Compound, Space group, Method, Result
monoclinic AlInO7Si2, "C2, no. 5", PET-OMAD-S (machine-learned potential), mean linear thermal expansion coefficient at 300 K 3.537 10⁻⁶/K; mean Grüneisen parameter at 300 K 0.694; heat capacity at constant pressure at 300 K 182.3 J/(mol K); entropy at 298.15 K 167.2 J/(mol K)
trigonal NbPtSTe3, "P3m1, no. 156", PBEsol+DMFT, electronic heat capacity coefficient γ 16.332 mJ/(mol K²)
YSc(BO3)2, R-3, r2SCAN, vibrational entropy (50 K) 7 J/(mol K); vibrational entropy (100 K) 33 J/(mol K); vibrational entropy (200 K) 96 J/(mol K); vibrational entropy (298 K) 152 J/(mol K); vibrational entropy (600 K) 283 J/(mol K); vibrational entropy (1000 K) 398 J/(mol K)
pavonite (AgBi3S5), -, r2SCAN, isochoric heat capacity (50 K) 93.6 J/(mol K); isochoric heat capacity (100 K) 157.5 J/(mol K); isochoric heat capacity (200 K) 201.6 J/(mol K); isochoric heat capacity (298 K) 213.3 J/(mol K); isochoric heat capacity (600 K) 221.4 J/(mol K); isochoric heat capacity (1000 K) 223.2 J/(mol K)
rhombohedral K4La3NpSe8, "R-3m, no. 166", r2SCAN+rVV10, isochoric heat capacity (50 K) 176 J/(mol K); isochoric heat capacity (100 K) 314 J/(mol K); isochoric heat capacity (200 K) 374 J/(mol K); isochoric heat capacity (298 K) 387 J/(mol K); isochoric heat capacity (600 K) 397 J/(mol K); isochoric heat capacity (1000 K) 398 J/(mol K)
tetragonal GaMn2V, "I4/mmm, no. 139", PBEsol+DMFT, electronic heat capacity coefficient γ 46.04 mJ/(mol K²)
tetragonal FeK4Se4, "P4_2/nmc, no. 137", r2SCAN+rVV10, energy above hull 65 meV/atom; cohesive energy 3.22 eV/atom; states at Fermi level 0.40 per eV per atom; unenhanced Sommerfeld coefficient 8.55 mJ/(mol K²); density 3.10 g/cm³
TaCo, Cmcm, PBEsol+DMFT, electronic heat capacity coefficient γ 2.372 mJ/(mol K²)